DFT results

r2SCAN meta-GGA gives KCuO [I4/mmm] a cell volume V (Z = 8) of 469.0 Å³. DFT (PBE) predicts that Mg3Cd3Se5S [P31m] has a cell volume V of 331.9 Å³ and a number of atoms in the cell of 12. r2SCAN meta-GGA predicts that Ca2Y3N4 [R-3m] has a cell volume V (hexagonal axes) of 472.8 Å³ and a number of formula units Z of 3. r²SCAN+rVV10 gives RbMn4SbP2 [P4mm] a cell volume V of 175.0 Å³ and a number of atoms in the cell of 8. DFT (PBEsol) gives YSeF (yttrium fluoroselenide) [P-6m2] a cell volume V of 53.00 Å³ and a number of formula units Z of 1. WC gives Cs2S (cesium sulfide) [Fm-3m] a cell volume V of 507.9 Å³, a number of formula units Z of 4 and a volume per atom of 42.32 Å³. PET-OMat-S+D3(BJ) (machine-learned potential) predicts that Nb2W2O11 [R-3m] has a cell volume V (hexagonal axes, Z = 3) of 732.5 Å³ and a volume per atom of 16.28 Å³. PBE0 predicts that Y15CoO16(O2)8 [Cm] has a cell volume V of 1210 Å³ and a number of formula units Z of 2. MACE-MPA-0 (machine-learned potential) gives CdMnGe [P4/nmm] a cell volume V of 105.2 Å³ and a number of atoms in the cell of 6. MACE-MPA-0 (machine-learned potential) predicts that Sr8RuRh3 [Pm-3m] has a cell volume V of 404.3 Å³, a number of atoms in the cell of 12 and a volume per atom of 33.69 Å³. r²SCAN+SOC gives VPtGa [I4mm] a cell volume V of 84.74 Å³, a number of formula units Z of 2 and a volume per atom of 14.12 Å³. HSE06 hybrid DFT gives Ti2RuNiBi2 [I-42d] a cell volume V of 456.2 Å³, a number of atoms in the cell of 24 and a volume per atom of 19.01 Å³. r2SCAN meta-GGA predicts that HgNbO3 [P41212] has a cell volume V (Z = 8) of 604.4 Å³. r2SCAN meta-GGA gives rocksalt hafnium carbide [Fm-3m] a cell volume V of 99.92 Å³, a number of atoms in the cell of 8 and a volume per atom of 12.49 Å³. DFT (PBE) predicts that Sc2AlGe2 [P4/mbm] has a cell volume V (10 atoms) of 184.6 Å³. r2SCAN meta-GGA predicts that Mn3NiAl4 [C2/m] has a cell volume V (32 atoms) of 424.4 Å³ and a volume per atom of 13.26 Å³.